compound, symmetry, theory, result
KTa₃O₆(TeO₃)₂, Pbcm, DFT (r2SCAN), density of states effective mass for electrons 3.8 m_e; N_c at room temperature 1.9e+20 cm⁻³; energy separation to the next conduction band 0.00 eV; effective hole mass 5.9 m_e; DOS effective mass m*_DOS (holes) 6.9 m_e; effective density of states in the valence band at room temperature 4.5e+20 cm⁻³
FeSeO4, Pmn21, r2SCAN+U, density of states effective mass for electrons 0.46 m_e; N_c at room temperature 7.9e+18 cm⁻³; energy of the next same-spin conduction band above the lowest conduction band 1.04 eV; effective hole mass 29 m_e; DOS effective mass m*_DOS (holes) 16 m_e; effective density of states in the valence band at room temperature 1.6e+21 cm⁻³
Li₂CrO₃, C2/c, r2SCAN+U, density of states effective mass for electrons 11 m_e; N_c at room temperature 9.5e+20 cm⁻³; energy of the next same-spin conduction band above the lowest conduction band 0.00 eV; effective hole mass 4.5 m_e; DOS effective mass m*_DOS (holes) 4.5 m_e; effective density of states in the valence band at room temperature 2.4e+20 cm⁻³
C₉H₁₄N₂O₂S, P1̄, r2SCAN+rVV10, density of states effective mass for electrons 3.8 m_e; N_c at room temperature 1.9e+20 cm⁻³; energy separation to the next conduction band 0.30 eV; effective hole mass 6.5 m_e; DOS effective mass m*_DOS (holes) 8.3 m_e; effective density of states in the valence band at room temperature 6e+20 cm⁻³
CaAl2Si2O8, P-1, DFT (r2SCAN), density of states effective mass for electrons 0.49 m_e; N_c at room temperature 8.5e+18 cm⁻³; energy separation to the next conduction band 1.92 eV; effective hole mass 8.9 m_e; DOS effective mass m*_DOS (holes) 9.7 m_e; effective density of states in the valence band at room temperature 7.5e+20 cm⁻³
C₈H₁₄ClGaN₆S₂, P1̄, r2SCAN+rVV10, density of states effective mass for electrons 4.4 m_e; N_c at room temperature 2.3e+20 cm⁻³; energy separation to the next conduction band 0.20 eV; effective hole mass 5.6 m_e; DOS effective mass m*_DOS (holes) 10 m_e; effective density of states in the valence band at room temperature 8.1e+20 cm⁻³
Li₃GdP₂, P3̄m1, DFT (r2SCAN), density of states effective mass for electrons 1.0 m_e; N_c at room temperature 2.6e+19 cm⁻³; energy of the next same-spin conduction band above the lowest conduction band 0.54 eV; effective hole mass 0.47 m_e; DOS effective mass m*_DOS (holes) 0.82 m_e; effective density of states in the valence band at room temperature 1.9e+19 cm⁻³
α-Hg₃S₂Cl₂, I2₁3, r2SCAN+rVV10, density of states effective mass for electrons 0.36 m_e; N_c at room temperature 5.4e+18 cm⁻³; energy separation to the next conduction band 0.78 eV; effective hole mass 2.4 m_e; DOS effective mass m*_DOS (holes) 9.1 m_e; effective density of states in the valence band at room temperature 6.9e+20 cm⁻³
ilmenite MgTiO₃, -, DFT (r2SCAN), density of states effective mass for electrons 18 m_e; N_c at room temperature 2e+21 cm⁻³; energy separation to the next conduction band 0.03 eV; effective hole mass 4.0 m_e; DOS effective mass m*_DOS (holes) 15 m_e; effective density of states in the valence band at room temperature 1.5e+21 cm⁻³
C₂H₈N₄O₆Zn, P1̄, r2SCAN+rVV10, density of states effective mass for electrons 12 m_e; N_c at room temperature 1e+21 cm⁻³; energy separation to the next conduction band 0.14 eV; effective hole mass 13 m_e; DOS effective mass m*_DOS (holes) 15 m_e; effective density of states in the valence band at room temperature 1.5e+21 cm⁻³
Tl₂MgSnS₄, I4̄2m, r2SCAN+rVV10, density of states effective mass for electrons 0.38 m_e; N_c at room temperature 6e+18 cm⁻³; energy separation to the next conduction band 1.65 eV; effective hole mass 0.59 m_e; DOS effective mass m*_DOS (holes) 0.85 m_e; effective density of states in the valence band at room temperature 2e+19 cm⁻³
HgZnI2, Cmme, r2SCAN+rVV10, density of states effective mass for electrons 0.40 m_e; N_c at room temperature 6.3e+18 cm⁻³; energy separation to the next conduction band 0.93 eV; effective hole mass 0.86 m_e; DOS effective mass m*_DOS (holes) 1.7 m_e; effective density of states in the valence band at room temperature 5.6e+19 cm⁻³
C₁₅H₁₈O₂, P1̄, r2SCAN+rVV10, density of states effective mass for electrons 4.1 m_e; N_c at room temperature 2.1e+20 cm⁻³; energy separation to the next conduction band 0.02 eV; effective hole mass 5.0 m_e; DOS effective mass m*_DOS (holes) 5.3 m_e; effective density of states in the valence band at room temperature 3.1e+20 cm⁻³
C₁₈H₁₅FO, Pc, r2SCAN+rVV10, density of states effective mass for electrons 17 m_e; N_c at room temperature 1.7e+21 cm⁻³; energy separation to the next conduction band 0.00 eV; effective hole mass 4.9 m_e; DOS effective mass m*_DOS (holes) 3.9 m_e; effective density of states in the valence band at room temperature 1.9e+20 cm⁻³
La₃O₃(PO₄), C2/m, DFT (r2SCAN), density of states effective mass for electrons 0.97 m_e; N_c at room temperature 2.4e+19 cm⁻³; energy separation to the next conduction band 0.36 eV; effective hole mass 6.5 m_e; DOS effective mass m*_DOS (holes) 7.4 m_e; effective density of states in the valence band at room temperature 5.1e+20 cm⁻³
BiMgIO6, P312, DFT (r2SCAN), density of states effective mass for electrons 1.1 m_e; N_c at room temperature 2.7e+19 cm⁻³; energy separation to the next conduction band 2.34 eV; effective hole mass 0.71 m_e; DOS effective mass m*_DOS (holes) 1.1 m_e; effective density of states in the valence band at room temperature 2.9e+19 cm⁻³
CeMn(PO₄)₂, P3̄m1, r2SCAN+U, density of states effective mass for electrons 15 m_e; N_c at room temperature 1.4e+21 cm⁻³; energy of the next same-spin conduction band above the lowest conduction band 0.00 eV; energy distance to the bottom of the conduction band of opposite spin 0.18 eV; effective hole mass 3.9 m_e; DOS effective mass m*_DOS (holes) 5.9 m_e
KMnTiS₃, P1̄, DFT (r2SCAN), density of states effective mass for electrons 3.0 m_e; N_c at room temperature 1.3e+20 cm⁻³; energy of the next same-spin conduction band above the lowest conduction band 0.12 eV; energy distance to the bottom of the conduction band of opposite spin 0.01 eV; effective hole mass 6.9 m_e; DOS effective mass m*_DOS (holes) 6.5 m_e
NbOF3, P-421m, r2SCAN+rVV10, density of states effective mass for electrons 3.2 m_e; N_c at room temperature 1.4e+20 cm⁻³; energy separation to the next conduction band 0.00 eV; effective hole mass 3.3 m_e; DOS effective mass m*_DOS (holes) 18 m_e; effective density of states in the valence band at room temperature 1.9e+21 cm⁻³
C₁₂H₉Br₂O₄P, Pc, r2SCAN+rVV10, density of states effective mass for electrons 9.2 m_e; N_c at room temperature 7e+20 cm⁻³; energy separation to the next conduction band 0.00 eV; effective hole mass 5.3 m_e; DOS effective mass m*_DOS (holes) 5.7 m_e; effective density of states in the valence band at room temperature 3.4e+20 cm⁻³
PbCdIn2Cl6, P4mm, r2SCAN+rVV10, density of states effective mass for electrons 0.66 m_e; N_c at room temperature 1.4e+19 cm⁻³; energy separation to the next conduction band 0.35 eV; effective hole mass 0.75 m_e; DOS effective mass m*_DOS (holes) 0.94 m_e; effective density of states in the valence band at room temperature 2.3e+19 cm⁻³
TaNb₂O₇F, Cmmm, DFT (r2SCAN), density of states effective mass for electrons 2.4 m_e; N_c at room temperature 9.5e+19 cm⁻³; energy separation to the next conduction band 0.18 eV; effective hole mass 2.3 m_e; DOS effective mass m*_DOS (holes) 4.8 m_e; effective density of states in the valence band at room temperature 2.7e+20 cm⁻³
Rb4BaSi3O9, Ama2, DFT (r2SCAN), density of states effective mass for electrons 0.45 m_e; N_c at room temperature 7.5e+18 cm⁻³; energy separation to the next conduction band 1.13 eV; effective hole mass 39 m_e; DOS effective mass m*_DOS (holes) 18 m_e; effective density of states in the valence band at room temperature 2e+21 cm⁻³
Na₂LiPS₄, I4̄2m, DFT (r2SCAN), density of states effective mass for electrons 0.66 m_e; N_c at room temperature 1.3e+19 cm⁻³; energy separation to the next conduction band 1.65 eV; effective hole mass 1.4 m_e; DOS effective mass m*_DOS (holes) 2.4 m_e; effective density of states in the valence band at room temperature 9.5e+19 cm⁻³